formula, source, Sommerfeld coefficient [mJ/(mol K²)]
CeCoIn5, measured, 249.9
Ag, measured, 0.669